Calculated properties

Ti5V6O16 (space group R-3m) | r2SCAN+U | unit cell volume (hexagonal axes) 913.7 Å³ | number of atoms in the cell 81 | volume per atom 11.28 Å³
Tl3SbS3 (space group R3m) | r2SCAN+rVV10 | unit cell volume (hexagonal axes, 21 atoms) 580.6 Å³
hexagonal delafossite ScCuO2 | MACE-MPA-0 (machine-learned potential) | unit cell volume (Z = 2) 104.5 Å³
GeSi6C7 (space group R3m) | PET-OMAD-S (machine-learned potential) | unit cell volume (hexagonal axes) 443.7 Å³ | number of formula units Z 3
ScIrPtSn (space group I-4m2) | rev-vdW-DF2 | unit cell volume (8 atoms) 138.3 Å³ | volume per atom 17.29 Å³
La2Zn2O5 (space group Pnma) | r2SCAN meta-GGA | unit cell volume 500.0 Å³ | number of formula units Z 4
In2AlP2Sb (space group Cm) | r2SCAN meta-GGA | unit cell volume 320.2 Å³ | number of formula units Z 2
Ti3Sb (space group Pm-3n) | SevenNet-0 (machine-learned potential) | unit cell volume 142.5 Å³ | number of atoms in the cell 8
Ba5Os2O9Br2 (space group P63/mmc) | r2SCAN meta-GGA | unit cell volume (36 atoms) 769.0 Å³ | volume per atom 21.36 Å³
CdCN2 (space group I-42d) | DFT (PBEsol) | unit cell volume 534.7 Å³ | number of formula units Z 8
SnAsGe2 (space group Pmm2) | DFT (PBEsol) | unit cell volume (Z = 1) 83.56 Å³ | volume per atom 20.89 Å³
trigonal BaSi2 (space group P-3m1) | MS-B86bl | unit cell volume (Z = 1) 77.02 Å³
C5H8Cl8Nb2O5 (space group P21/c) | r2SCAN+D3(BJ)-ATM | unit cell volume (Z = 4) 1792 Å³
PtHf2Se6 (space group P-3m1) | r2SCAN+D4 | unit cell volume 220.2 Å³ | number of formula units Z 1 | volume per atom 24.47 Å³
1T-NbSe2 | rVV10 | unit cell volume (3 atoms) 68.06 Å³
Hf5Ge3 (space group P63/mcm) | r2SCAN meta-GGA | unit cell volume 303.5 Å³ | number of formula units Z 2
SrPtS2O (space group Cmcm) | HISS+SOC | unit cell volume (20 atoms) 392.8 Å³
CaCu2Zn2 (space group I4/mmm) | AM05 | unit cell volume (Z = 2) 169.7 Å³ | volume per atom 16.97 Å³
VPtGa2 (space group P4/mmm) | DFT-LDA | unit cell volume 55.30 Å³ | number of atoms in the cell 4
Tb3CuSiSe7 (space group P63) | r2SCAN meta-GGA | unit cell volume (Z = 2) 555.8 Å³ | volume per atom 23.16 Å³
CaMgScN2 (space group P3m1) | r2SCAN meta-GGA | unit cell volume 78.75 Å³ | number of atoms in the cell 5 | volume per atom 15.75 Å³
MnFe3Si4 (space group R3) | PET-OMat-S (machine-learned potential) | unit cell volume (hexagonal axes) 266.1 Å³ | number of atoms in the cell 24
BaTc2As2 (space group Amm2) | r2SCAN+rVV10 | unit cell volume 740.1 Å³ | number of atoms in the cell 30
W15Te6Se10S14 (space group P-6) | HSE06+D3 | unit cell volume (Z = 1) 871.2 Å³